Mn3FeGe3 (P-1)
functional: r²SCAN
remark: the magnetic order is undecided
net moment per formula unit: 0.00 μB

CaCoO2 (P4/mmm)
functional: PBE
remark: another spin order may be lower
net moment per formula unit: 2.01 μB

Ca4TiN4 (P-1)
functional: r²SCAN+rVV10
net moment per formula unit: 0.00 μB

CaBr4 (R-3m)
functional: r²SCAN+rVV10
net moment per formula unit: 0.00 μB

CaMgRu2O6 (P312)
functional: N12
remark: not the ground state
net moment per formula unit: 1.34 μB

CoCl2 (Cm)
functional: r²SCAN+rVV10
net moment per formula unit: 1.5 μB

ScTiGe2 (Amm2)
functional: r²SCAN
net moment per formula unit: 0.00 μB

NaSr3MoO6 (C2/c)
functional: r²SCAN+U
net moment per formula unit: 1.00 μB

Pb2TiRuO6 (P4/mmm)
functional: vdW-DF-C09
net moment per formula unit: 0.42 μB

K2O (I4/mmm)
functional: HSE06
net moment per formula unit: 0.00 μB

perovskite LaInO3
functional: r²SCAN
net moment per formula unit: 0.00 μB

LaIr5B4 (P2/m)
functional: PBE
net moment per formula unit: 0.00 μB

M-type hexaferrite SrFe12O19
functional: PBE
remark: in its own antiferromagnetic order
net moment per formula unit: 0.00 μB

CuNiO2 (I41/amd)
functional: r²SCAN+U
net moment per formula unit: 0.00 μB

Yb8CoBi3N3 (P4/mmm)
functional: r²SCAN+rVV10
net moment per formula unit: 0.94 μB

IrSbTe (P213)
functional: SCAN
net moment per formula unit: 0.00 μB

4H-BaMnO3 (P63/mmc)
functional: PBE+U
remark: not the ground state
net moment per formula unit: 3.0 μB

Ag2PO4 (I4/mmm)
functional: r²SCAN
net moment per formula unit: 0.68 μB

CaCrO2Br (C2/m)
functional: r²SCAN+U
net moment per formula unit: 0.00 μB

La2CoPtO6 (R-3)
functional: r²SCAN+U
net moment per formula unit: 0.00 μB

CuMn2GeO6 (R3)
functional: PBEsol
remark: another spin order may be lower
net moment per formula unit: 1.00 μB

Rh3Co4 (Imm2)
functional: PBEsol
remark: another spin order may be lower
net moment per formula unit: 7.09 μB

WSb2O6 (P21/c)
functional: r²SCANh
net moment per formula unit: 0.00 μB

KNa2NiO2 (I4/mmm)
functional: HSE06
remark: other calculations of this phase find no net moment
net moment per formula unit: 1.00 μB